Compound	Space group	System	Theory	Remark	Result
zinc blende indium phosphide	F-43m	substitutional Zn on the In site, in the growth environment that most promotes this defect	r2SCAN+rVV10 with HSE06 band edges	-	charge-state 0 formation energy (EF at the VB maximum) 0.96 eV; charge-state -1 formation energy (EF at the VB maximum) 1.01 eV
delafossite CuO2Y	R-3m	substitutional C on the O site, in the growth environment that most promotes this defect	r2SCAN with HSE06 band edges	-	charge-state +4 formation energy (EF at the VB maximum) 6.99 eV; charge-state +3 formation energy (EF at the VB maximum) 7.28 eV; charge-state +1 formation energy (EF at the VB maximum) 8.68 eV; charge-state 0 formation energy (EF at the VB maximum) 8.50 eV; charge-state -1 formation energy (EF at the VB maximum) 10.69 eV; charge-state -2 formation energy (EF at the VB maximum) 13.58 eV
O4PdTi	I4_1md	interstitial O, equilibrated with the crystal's decomposition phases	r2SCAN with HSE06 band edges	further charges may be stable	charge-state 0 formation energy (EF at the VB maximum) 2.14 eV
Bi3Al5O12	Ia-3d	interstitial Al, in the growth that favours it most	r2SCAN with HSE06 band edges	further charges may be stable	charge-state +3 formation energy (EF at the VB maximum) -1.25 eV; charge-state +2 formation energy (EF at the VB maximum) 1.91 eV; charge-state +1 formation energy (EF at the VB maximum) 4.88 eV
Li2HPO3·H2O	P21/c	interstitial H, in equilibrium with the phases into which the crystal would decompose	r2SCAN+rVV10 with HSE06 band edges	-	charge-state +1 formation energy (EF at the VB maximum) -3.06 eV; charge-state 0 formation energy (EF at the VB maximum) 2.10 eV; charge-state -1 formation energy (EF at the VB maximum) 5.70 eV
Cu3PSe4 (copper selenophosphate)	Pmn2_1	substitutional Br on the Se site, 4b (0.24 0.66 0.62), allowed μi giving the lowest defect E_form	r2SCAN with HSE06 band edges	-	charge-state -1 formation energy (EF at the VB maximum) 1.84 eV
Ba4SeS3	Cmmm	V on Ba's site, site 4j at 0 0.25 0.5, in the growth that favours it most	r2SCAN+rVV10 with HSE06 band edges	-	charge-state +4 formation energy (EF at the VB maximum) -0.27 eV; charge-state +3 formation energy (EF at the VB maximum) -0.57 eV; charge-state +2 formation energy (EF at the VB maximum) -0.54 eV; charge-state +1 formation energy (EF at the VB maximum) 0.40 eV; charge-state 0 formation energy (EF at the VB maximum) 2.15 eV
ordered Ba0.75Sr0.25O	Cmmm	substitutional F on the O site, 4i site at (0, 0.26, 0), under the growth conditions most favorable for the defect	r2SCAN with HSE06 band edges	further charges may be stable	charge-state +1 formation energy (EF at the VB maximum) -3.01 eV
chalcopyrite CuBSe2	I-42d	F on Se's site, in the growth that favours it most	r2SCAN with HSE06 band edges	-	charge-state +1 formation energy (EF at the VB maximum) 1.26 eV; charge-state 0 formation energy (EF at the VB maximum) 2.49 eV; charge-state -1 formation energy (EF at the VB maximum) 3.33 eV; charge-state -2 formation energy (EF at the VB maximum) 5.44 eV; charge-state -3 formation energy (EF at the VB maximum) 8.19 eV
cinnabar (HgS)	P3221	Hg on S's site, in the growth that favours it most	r2SCAN+rVV10 with HSE06 band edges	further charges may be stable	charge-state +2 formation energy (EF at the VB maximum) -0.84 eV; charge-state +1 formation energy (EF at the VB maximum) 0.23 eV; charge-state 0 formation energy (EF at the VB maximum) 1.30 eV; charge-state -1 formation energy (EF at the VB maximum) 3.26 eV; charge-state -2 formation energy (EF at the VB maximum) 5.35 eV; charge-state -3 formation energy (EF at the VB maximum) 7.71 eV
HgP2	Pna2_1	substitutional O on the P site, Wyckoff 4a (0.01, 0.73, 0.15), at the chemical potential limit that most favors the defect	r2SCAN with HSE06 band edges	-	charge-state +1 formation energy (EF at the VB maximum) 0.97 eV; charge-state 0 formation energy (EF at the VB maximum) 2.27 eV; charge-state -1 formation energy (EF at the VB maximum) 3.10 eV
Al4O8Si	C2/m	interstitial Al, in the growth environment that most promotes this defect	r2SCAN with HSE06 band edges	further charges may be stable	charge-state +3 formation energy (EF at the VB maximum) -6.94 eV; charge-state +2 formation energy (EF at the VB maximum) -2.61 eV
S4Sc2Sr	Pnma	vacancy on the S sublattice, Wyckoff 4c, x = 0.38, y = 0.25, z = 0.53, in the chemical potential limit that most favors the defect	r2SCAN with HSE06 band edges	further charges may be stable	charge-state +2 formation energy (EF at the VB maximum) -2.01 eV; charge-state +1 formation energy (EF at the VB maximum) 0.20 eV; charge-state 0 formation energy (EF at the VB maximum) 2.50 eV
Cu2HgSeSiTe3	Cm	vacancy on the Te sublattice, Wyckoff 2a (0.64, 0, 0.21), at the chemical potential limit that most favors the defect	r2SCAN+rVV10 with HSE06 band edges	further charges may be stable	charge-state -1 formation energy (EF at the VB maximum) 2.06 eV; charge-state -2 formation energy (EF at the VB maximum) 3.07 eV
BaO3Zn2	Immm	substitutional N on the O site, lattice site 4j, frac. coords. 0.5 0 0.21, grown under conditions where the defect forms most readily	r2SCAN with HSE06 band edges	further charges may be stable	charge-state +3 formation energy (EF at the VB maximum) 0.32 eV; charge-state +2 formation energy (EF at the VB maximum) 1.04 eV; charge-state +1 formation energy (EF at the VB maximum) 1.63 eV; charge-state 0 formation energy (EF at the VB maximum) 2.44 eV; charge-state -1 formation energy (EF at the VB maximum) 3.79 eV
chalcopyrite copper aluminum disulfide	I-42d	interstitial S, in the growth environment that most promotes this defect	r2SCAN with HSE06 band edges	further charges may be stable	charge-state 0 formation energy (EF at the VB maximum) 2.58 eV; charge-state -1 formation energy (EF at the VB maximum) 4.54 eV; charge-state -2 formation energy (EF at the VB maximum) 6.95 eV
beta-cesium sulfate	-	interstitial O, in the growth environment that most promotes this defect	r2SCAN with HSE06 band edges	-	charge-state +2 formation energy (EF at the VB maximum) 2.02 eV; charge-state +1 formation energy (EF at the VB maximum) 1.92 eV; charge-state 0 formation energy (EF at the VB maximum) 3.07 eV; charge-state -1 formation energy (EF at the VB maximum) 6.30 eV; charge-state -2 formation energy (EF at the VB maximum) 12.56 eV
BeCd3Te4	P-43m	vacancy on the Be sublattice, in the growth environment that most promotes this defect	r2SCAN+rVV10 with HSE06 band edges	further charges may be stable	charge-state -2 formation energy (EF at the VB maximum) 2.52 eV
Ga2InN3	Cmc2_1	substitutional Eu on the In site, equilibrated with the crystal's decomposition phases	r2SCAN with HSE06 band edges	-	charge-state -1 formation energy (EF at the VB maximum) 3.19 eV
Ag2Al2Te3Se	C2	Al vacancy, in the growth that favours it most	r2SCAN+rVV10 with HSE06 band edges	further charges may be stable	charge-state +3 formation energy (EF at the VB maximum) 2.33 eV; charge-state +2 formation energy (EF at the VB maximum) 2.31 eV; charge-state +1 formation energy (EF at the VB maximum) 2.10 eV; charge-state -1 formation energy (EF at the VB maximum) 2.63 eV; charge-state -3 formation energy (EF at the VB maximum) 4.91 eV
Cd2Si2AsP3	C2	P on Si's site, in the growth that favours it most	r2SCAN with HSE06 band edges	-	charge-state +1 formation energy (EF at the VB maximum) 0.13 eV; charge-state -1 formation energy (EF at the VB maximum) 3.40 eV; charge-state -2 formation energy (EF at the VB maximum) 5.57 eV; charge-state -3 formation energy (EF at the VB maximum) 8.02 eV
ordered MgTe0.5S0.5	P3m1	Te-on-S antisite, in the growth environment that most promotes this defect	r2SCAN+rVV10 with HSE06 band edges	Its formation energy is below zero at every Fermi level, so either the crystal takes up this defect in bulk, or a competing phase that would limit it isn't listed	charge-state 0 formation energy (EF at the VB maximum) -0.35 eV
Ba3SrZn2W2O12	R3m	K on Ba's site, site 3a at 0 0 0.25, in the growth that favours it most	r2SCAN with HSE06 band edges	-	charge-state +1 formation energy (EF at the VB maximum) 1.22 eV; charge-state 0 formation energy (EF at the VB maximum) 1.70 eV; charge-state -1 formation energy (EF at the VB maximum) 2.45 eV
GaAl2As3	Cc	As vacancy, site 4a at 0.37 0.42 0.12, in the growth that favours it most	r2SCAN with HSE06 band edges	further charges may be stable	charge-state +3 formation energy (EF at the VB maximum) 1.89 eV; charge-state +2 formation energy (EF at the VB maximum) 2.16 eV; charge-state +1 formation energy (EF at the VB maximum) 2.25 eV; charge-state 0 formation energy (EF at the VB maximum) 3.20 eV; charge-state -1 formation energy (EF at the VB maximum) 4.24 eV; charge-state -2 formation energy (EF at the VB maximum) 5.96 eV